Calculated properties

- YCrCoSi$_2$ [P4/nmm], double counting: fixed, bands: r2scan, kelvin: 600: r2SCAN+DMFT at 600 K with a fixed double counting, paramagnetic E$_g$ (DMFT, paramagnetic) 0.0 eV, DMFT persistent local moment 0.96 μB
- MgMnAu$_2$ [P4/mmm]: r2SCAN + SOC m$_{orb}$(Au) for M ∥ c 0.025 μB, orbital moment μ$_L$ of Mn for spins parallel to the a axis -0.021 μB, orbital moment μ$_L$ of Au for spins parallel to the a axis 0.024 μB
- Ba$_2$CuAu$_3$Ge$_4$ [P$\bar{4}$m2]: r2SCAN ρλ along the worst axis 36.9 ×10⁻¹⁶ Ω m²
- Y5IrAg4 [P4/mmm]: r2SCAN unscreened free-carrier plasma energy ħω_p 4.70 eV, lowest of the three principal unscreened plasma energies 4.36 eV, lowest bulk plasmon energy 11.65 eV, −ε′/ε″ (633 nm) 0.52, opaque-surface solar absorptance α$_{sol}$ 39 %, fraction of daylight transmitted by a 10-nm-thick film 51 %
- MgTiRuRh [F-43m]: r2SCAN ω$_p$ 5.64 eV, root-mean-square Fermi velocity 5.32 ×10⁵ m/s, resistivity–mean free path product (ρλ) 8.83 ×10⁻¹⁶ Ω m²
- In$_4$AsP$_3$ [Amm2]: r2SCAN+rVV10 aa component of the lattice thermal conductivity tensor at 300 K (BTE with r2SCAN force constants) 37.14 W/m·K, κ$_{ph}$(300 K) parallel to b from the Peierls–Boltzmann equation at the r²SCAN level 33.14 W/m·K, r2SCAN BTE lattice thermal conductivity along c at 300 K 34.19 W/m·K, mean free path above which phonons carry half of the heat at 300 K (Boltzmann transport, r²SCAN) 610.0 nm, κ$_L$ (avg., isotopically pure, 300 K, r2SCAN-BTE) 34.95 W/m·K, proportion of heat-carrying phonon scattering due to four-phonon interactions in an r2SCAN BTE calculation at 300 K 29.7 %
- RuIr$_2$Cu [P4/mmm]: r2SCAN Re(ε) at 633 nm -18, imaginary part of the relative permittivity at 633 nm 35
- Ce(AsO$_4$)F [Pnma]: r2SCAN strongest IR peak position 734 1/cm, IR intensity of the most intense mode 1536 km/mol, combined IR intensity of all vibrational modes 7428 km/mol, highest polar LO phonon frequency 936 1/cm
- δ-titanium dihydride [Fm$\bar{3}$m]: MS2 net magnetic moment μ 0.03 μB/atom
- Np2ClF6 [Immm]: r2SCAN+U partial DOS of Np 6d states at E$_F$ per eV and Np atom 0.028, partial DOS of Np 5f states at E$_F$ per eV and Np atom 2.33, partial DOS of Cl 3p states at E$_F$ per eV and Cl atom 0.11, partial DOS of F 2p states at E$_F$ per eV and F atom 0.036
- InScGaAl$_2$N$_5$ [Cm]: PBEsol polycrystalline transverse sound velocity 3.900 km s⁻¹, elastic Debye temperature θ$_D$ 563.5 K
- Ca0.5Pb0.5TiO3/NaTaO3 on LaAlO3(001): a dielectric-dependent hybrid + SOC (remark: this method failed a lab check: barrier for electrons) conduction band offset ΔE$_c$ (positive if lower in Ca$_{0.5}$Pb$_{0.5}$TiO$_3$) 0.370 eV
- Na$_3$AsS$_3$ (sodium thioarsenite) [P2$_1$3]: r2SCAN highest polar LO phonon frequency 377 1/cm
- Mg$_3$Ag$_2$Zn$_2$P$_4$ [P$\bar{3}$m1]: r2SCAN Re(ε) at 633 nm 18, imaginary part of the relative permittivity at 633 nm 6.2
- MgHf3N [Cmcm], (110) surface, 9.4 Å film: HSE06 calculated bandgap energy 0.00 eV
- Tl2O3 [Ia-3]: r2SCAN Tl 6s PDOS per atom integrated over occupied states 0.8, band center ε_6s − E$_F$ of occupied Tl states -5.04 eV, Tl 6p PDOS per atom integrated over occupied states 0.7, band center ε_6p − E$_F$ of occupied Tl states -2.59 eV, O 2p PDOS per atom integrated over occupied states 4.9, band center ε_2p − E$_F$ of occupied O states -2.03 eV
- SrSnO3/LaScO3 on BaTiO3(001): a dielectric-dependent hybrid + SOC valence band offset ΔE$_v$ (positive if lower in LaScO$_3$) -0.701 eV, calculated band gap E$_g$ of SrSnO$_3$ 4.503 eV, calculated band gap E$_g$ of LaScO$_3$ 6.198 eV
- Sr3La2YTe6 [C2/m]: r2SCAN+rVV10 ρλ along the worst axis 35.9 ×10⁻¹⁶ Ω m²
- Ag$_2$O$_3$ (disilver trioxide) [Fdd2]: Slack's formula on r2SCAN's elastic constants κ$_{lat}$ at 300 K from Slack's equation 2.7 W/m·K
- FePd$_2$Pt [P2$_1$/m]: r2SCAN electric field gradient V$_{zz}$ at Fe 2.48 ×10²¹ V/m², asymmetry parameter of the electric field gradient at Fe 0.38
- Sr$_2$Ru$_3$O$_{10}$ [P$\bar{1}$]: r2SCAN shifted to the HSE06 gap refractive index at 589 nm for light polarized at 47° to b 2.95, refractive index at 589 nm at 19° to the c axis 3.37, principal refractive index at 589 nm (6° from a) 3.49
- bixbyite indium sesquioxide, (v$_{\mathrm{O}}$–Ga$_{\mathrm{In}}$) defect complex: HSE06 defect magnetic moment μ in the q = +2 state 0 μB
- Ti$_5$Pt$_3$ [Cmmm]: BEEF-vdW atomic volume 16.1 Å^3/atom
- Hf$_2$GeSiO$_8$ [C2/m]: r2SCAN formation energy per atom -2.92 eV per atom